Simulation summary

[dielectric-dependent PBE0] a-Zr0.9La0.1O1.42N0.35/1L WS2 (remark: a learned potential made the glass; this method failed its lab check): calculated band gap of the dielectric = 4.137 eV
[PBEsol] Au3In (I4/mmm, No. 139): ρph(300 K) in the ab plane = 9.329 micro-ohm cm, c-axis ρe-ph at 300 K = 11.35 micro-ohm cm, e-ph coupling constant = 0.464, mean free path of electrons at 300 K = 10.43 nm
[r2SCAN] Lu2Hf2N (P-3m1, No. 164) (remark: the magnetic order is undecided): magnetic moment per atom = 0.21 μ_B/atom
[HSE06 + spin-orbit coupling] Bi2Sn2Te5 (P-3m1, No. 164), holes: (S²σ/τ)_max at T = 300 K = 27 ×10¹⁰ W/(m K² s), (S²σ/τ)_max at T = 600 K = 49 ×10¹⁰ W/(m K² s)
[r2SCAN + spin-orbit coupling] Ba2PtHfO6 (Fm-3m, No. 225), holes: Seebeck coefficient α for a doping density of 1e+18/cm³ at 900 K = 816 uV/K, Seebeck coefficient α for a doping density of 1e+19/cm³ at 900 K = 618 uV/K, Seebeck coefficient α for a doping density of 1e+20/cm³ at 900 K = 419 uV/K, Seebeck coefficient α for a doping density of 1e+21/cm³ at 900 K = 222 uV/K
[r2SCAN] Sr2Ir4GaSi3 (P-4m2, No. 115): unscreened plasma frequency = 4.02 eV, root-mean-square Fermi velocity = 5.43 ×10⁵ m/s, product of electrical resistivity ρ and carrier mean free path λ = 16.9 ×10⁻¹⁶ Ω m², minimum plasma energy ħω_p = 2.91 eV, maximum plasma energy ħω_p = 4.47 eV, ρ × λ (best axis) = 13.6 ×10⁻¹⁶ Ω m²
[r2SCAN] TiRhGa (P63/mmc, No. 194): elastic tensor component C11 = 314 GPa, elastic tensor component C12 = 168 GPa, elastic tensor component C13 = 87.8 GPa, elastic tensor component C33 = 292 GPa, elastic tensor component C44 = 32.8 GPa
[r2SCAN] Ta3Mo5 (P4mm, No. 99): electronic DOS in a window of about ±0.2 eV centered on the Fermi energy = 0.510 states/eV per atom